With PET-OMAD-S (machine-learned potential), we obtain for CsCl-type PdAl a unit cell volume (Z = 1) of 28.15 Å³.
Calculations on Zn$_3$Ta$_2$O$_8$ in C2/c, monoclinic with r2SCAN meta-GGA yield a unit cell volume of 636.5 Å³, a number of atoms in the cell of 52 and a volume per atom of 12.24 Å³.
Calculations on TaIn in P2$_1$3, cubic with PET-OMat-S (machine-learned potential) yield a unit cell volume of 162.4 Å³, a number of atoms in the cell of 8 and a volume per atom of 20.30 Å³.
With r2SCAN+rVV10, we obtain for K$_2$CaHgSbAs in Pmc2$_1$, orthorhombic a unit cell volume (12 atoms) of 345.4 Å³.
With r2SCAN+D3, we obtain for FeO in Fm-3m a unit cell volume of 75.92 Å³ and a number of formula units Z of 4.
Calculations on NaInTe2 in I4/mcm with r2SCAN+D3 yield a unit cell volume (16 atoms) of 491.2 Å³.
Calculations on Sn$_6$S in P$\bar{3}$1c, trigonal with r2SCAN+rVV10 yield a unit cell volume of 356.9 Å³ and a number of atoms in the cell of 14.
With GGA-PBEsol, we obtain for Tm$_2$Pd$_2$In in P4/mbm, tetragonal a unit cell volume (10 atoms) of 212.1 Å³ and a volume per atom of 21.21 Å³.
With GGA-PBEsol, we obtain for Ba8Au2P in C2/m a unit cell volume of 1026 Å³ and a number of formula units Z of 2.
Calculations on Y$_6$InBiO$_2$ in Fm$\bar{3}$m, cubic with SCAN yield a unit cell volume (Z = 4) of 871.2 Å³ and a volume per atom of 21.78 Å³.
Calculations on PtNiGeSi in P2$_1$/m, monoclinic with PET-OMat-S (machine-learned potential) yield a unit cell volume (Z = 2) of 117.2 Å³.
Calculations on GaSb in Fm-3m with DFT-LDA yield a unit cell volume of 184.1 Å³ and a number of atoms in the cell of 8.
Calculations on YZnIn$_2$ in P4/mmm, tetragonal with AM05 yield a unit cell volume of 86.85 Å³ and a number of atoms in the cell of 4.
Calculations on Zr$_2$TlC MAX phase with PET-OMat-S (machine-learned potential) yield a unit cell volume of 149.6 Å³, a number of atoms in the cell of 8 and a volume per atom of 18.70 Å³.
With r2SCAN+D3(BJ)-ATM, we obtain for IrP$_2$ in P2$_1$/c, monoclinic a unit cell volume (Z = 4) of 181.7 Å³ and a volume per atom of 15.14 Å³.
Calculations on Al$_3$As$_2$Sb in I$\bar{4}$m2, tetragonal with PBE+D3(BJ) yield a unit cell volume (12 atoms) of 297.1 Å³ and a volume per atom of 24.76 Å³.